Calculated properties

Crystal  Symmetry  Case  Method  Remark  Solution energy referenced to the solute's elemental chemical potential [eV]
cubic ordered W0.875Mo0.125  Im-3m, No. 229  Si as a dilute alloying solute  r²SCAN  it replaces W; with a chemical potential of 0.0 eV for the replaced atom  0.24
tetragonal B2 Mg2 Ni1 Rh5  P4/mbm, No. 127  dilute O dopant on a B site  r²SCAN  with a chemical potential of -1.38 eV for the replaced atom  -0.11
tetragonal B4 Ca1 Co4 La1  P4/mmm, No. 123  dilute O dopant on a B site  r²SCAN  with a chemical potential of -0.79 eV for the replaced atom  -1.74
alpha-tungsten monoboride  I4_1/amd, No. 141  Rh as a dilute alloying solute  r²SCAN  it replaces W; with a chemical potential of -0.41 eV for the replaced atom  0.45
CuAu-type NiPt  -  Sr as a dilute alloying solute  r²SCAN  it replaces Ni; with a chemical potential of -0.16 eV for the replaced atom  1.33
L12 Mn3Ge  Pm-3m, No. 221  Ga as a dilute alloying solute  r²SCAN  it replaces Ge; with a chemical potential of -0.48 eV for the replaced atom  -0.47
CdI2-type hafnium(IV) telluride  -  Al as a dilute alloying solute  r²SCAN+rVV10  it replaces Hf; with a chemical potential of -2.89 eV for the replaced atom  -0.75
delta-WN  P-6m2  dilute Mo solute  r²SCAN  it replaces W; with a chemical potential of 0.0 eV for the replaced atom  -0.64
purple plague (gold dialuminide)  -  Y as a dilute alloying solute  r²SCAN  it replaces Al; with a chemical potential of -0.63 eV for the replaced atom  -0.24
Ni3Ti-type TiPd3  -  As as a dilute alloying solute  r²SCAN  it replaces Ti; with a chemical potential of -2.16 eV for the replaced atom  -0.23
NbO  Pm-3m  dilute C solute on O's site  r²SCAN  with a chemical potential of -4.44 eV for the replaced atom  -0.28
cubic As7 Re3  Im-3m, No. 229  Al as a dilute alloying solute  r²SCAN  it replaces As; with a chemical potential of 0.0 eV for the replaced atom  -1.86